Calculated properties

r²SCAN run on CaMn3Si2 (P6/mmm) finished: unit cell volume = 98.40 Å³, number of atoms in the cell = 6
r²SCAN run on tetragonal Ga3Zn4Y (P4/mmm, tetragonal) finished: unit cell volume (8 atoms) = 140.7 Å³
OFR2 run on tetragonal AgBaO2 (P4/mmm, tetragonal) finished: unit cell volume = 65.38 Å³, number of atoms in the cell = 4
MACE-MPA-0 (machine-learned potential) run on orthorhombic SnCa (Cmcm, orthorhombic) finished: unit cell volume = 245.2 Å³, number of formula units Z = 4, volume per atom = 30.65 Å³
MACE-MPA-0 (machine-learned potential) run on hexagonal TaPt6GeSi (P-6, hexagonal) (remark: doubtful: it relaxed to a cell whose proportions differ from the given one's by over 8%) finished: unit cell volume = 143.5 Å³, number of formula units Z = 1
GFN1-xTB (tight binding) run on NbMoSe3S (P3m1) finished: unit cell volume = 109.3 Å³, number of formula units Z = 1, volume per atom = 18.21 Å³
SCAN run on tetragonal RuMoTi2 (P4/mmm, tetragonal) finished: unit cell volume (Z = 1) = 59.80 Å³, volume per atom = 14.95 Å³
HSE06 run on monoclinic Zr3Ca2SrN6 (C2/m, monoclinic) finished: unit cell volume (24 atoms) = 327.1 Å³
r²SCAN run on rhombohedral AlB6N7 (R3, rhombohedral) finished: unit cell volume (hexagonal axes, Z = 3) = 395.1 Å³, volume per atom = 9.407 Å³
PET-OMAD-S (machine-learned potential) run on hexagonal SnTi (P6_3/mmc, hexagonal) finished: unit cell volume (4 atoms) = 104.7 Å³
r²SCAN run on Fe (I4/mmm) finished: unit cell volume (2 atoms) = 22.86 Å³
r²SCAN+rVV10 run on tetragonal SrRa4Br10 (I4/m, tetragonal) finished: unit cell volume = 1163 Å³, number of formula units Z = 2
PBE run on orthorhombic In9Ni4Dy11 (Cmmm, orthorhombic) finished: unit cell volume = 1140 Å³, number of atoms in the cell = 48
BLYP run on monoclinic HfO2 (P2_1/c, monoclinic) finished: unit cell volume = 145.9 Å³, number of atoms in the cell = 12
r²SCAN run on tetragonal InZn3Ba2Ge4 (P-4m2, tetragonal) finished: unit cell volume = 228.0 Å³, number of atoms in the cell = 10
PBEsol run on tetragonal Ni2B (I4/mcm, tetragonal) finished: unit cell volume = 101.9 Å³, number of formula units Z = 4